First-principles data

Formula, Space group, Functional, Remark, Result
Ba₄N₂FBr, "R3̄m, rhombohedral", DFT (r2SCAN), -, volume of the conventional unit cell (hexagonal axes) 624.3 Å³; number of formula units Z 3
GaB₂N₂Sb, "Cm, monoclinic", PET-OMAD-S (machine-learned potential), -, volume of the conventional unit cell 181.5 Å³; number of formula units Z 2
Sr₂ZrTaO₆, "P4/mmm, tetragonal", DFT (r2SCAN), -, volume of the conventional unit cell (10 atoms) 137.3 Å³; volume per atom 13.73 Å³
tetragonal lead(II) titanate, "P4mm, tetragonal", DFT (PBE), doubtful: it relaxed to a cell whose proportions differ from the given one's by over 8%, volume of the conventional unit cell 70.28 Å³; number of atoms in the cell 5
WAl, "Cmme, orthorhombic", EAM (force field), doubtful: it relaxed to a cell whose proportions differ from the given one's by over 8%, volume of the conventional unit cell (8 atoms) 136.8 Å³
Hf₂Se₂TeS, "Pm, monoclinic", r2SCAN+D3(BJ)-ATM, -, volume of the conventional unit cell 160.3 Å³; number of formula units Z 1
CsRbBi2S4, C2, hybrid DFT (HSE06), -, volume of the conventional unit cell 589.1 Å³; number of formula units Z 2; volume per atom 36.82 Å³
NaInS2, I-42d, r2SCAN+rVV10, -, volume of the conventional unit cell 410.7 Å³; number of atoms in the cell 16
ErTlSe2, R-3m, DFT (PBEsol), -, "volume of the conventional unit cell (hexagonal axes, Z = 3) 328.1 Å³; volume per atom 27.34 Å³"
Gd₂SeBr₂, "R3̄m, rhombohedral", r2SCAN+D4, -, volume of the conventional unit cell (hexagonal axes) 429.3 Å³; number of atoms in the cell 15
Sc₄SnSb₂Se, "I4̄2m, tetragonal", DFT (r2SCAN), -, volume of the conventional unit cell 541.6 Å³; number of atoms in the cell 16
Tl₂BiScTe₄, "P2/m, monoclinic", r2SCAN+rVV10, -, volume of the conventional unit cell (Z = 1) 264.6 Å³
Ti6WMoC4, R3m, SOGGA, -, volume of the conventional unit cell (hexagonal axes) 450.0 Å³; number of formula units Z 3
GaAl₄As₅, "R3m, rhombohedral", DFT (PBEsol), -, volume of the conventional unit cell (hexagonal axes) 684.3 Å³; number of formula units Z 3; volume per atom 22.81 Å³
Ca₃SbBr₃, "Pm3̄m, cubic", DFT (r2SCAN), -, volume of the conventional unit cell (7 atoms) 228.1 Å³; volume per atom 32.58 Å³
Ta₃S₄, "P3m1, trigonal", r2SCAN+rVV10, -, volume of the conventional unit cell (Z = 1) 123.5 Å³; volume per atom 17.64 Å³
TiNbNi₂Zn₂, "P3̄m1, trigonal", PET-OMat-S (machine-learned potential), -, volume of the conventional unit cell 82.74 Å³; number of formula units Z 1
lead(II) zirconate, "P4mm, tetragonal", SevenNet-l3i5 (machine-learned potential), -, volume of the conventional unit cell 76.02 Å³; number of formula units Z 1
LiY₂AuO₂Te₂, "P4̄m2, tetragonal", DFT (r2SCAN), -, volume of the conventional unit cell 158.5 Å³; number of atoms in the cell 8
Y₂AsPSe₈, "I4̄m2, tetragonal", SevenNet-l3i5 (machine-learned potential), -, volume of the conventional unit cell (Z = 2) 715.5 Å³; volume per atom 29.81 Å³
Si(CN)Cl3, R3m, r2SCAN+D4, -, "volume of the conventional unit cell (hexagonal axes, Z = 3) 482.4 Å³"
Ti₄SbN₂S, "P6̄m2, hexagonal", DFT (r2SCAN), -, volume of the conventional unit cell 106.5 Å³; number of formula units Z 1; volume per atom 13.31 Å³
L10 PdAu, P4/mmm, EAM (force field), -, volume of the conventional unit cell 31.66 Å³; number of formula units Z 1
AlPS₂Se₂, "P1, triclinic", DFT (r2SCAN), -, volume of the conventional unit cell (Z = 1) 148.6 Å³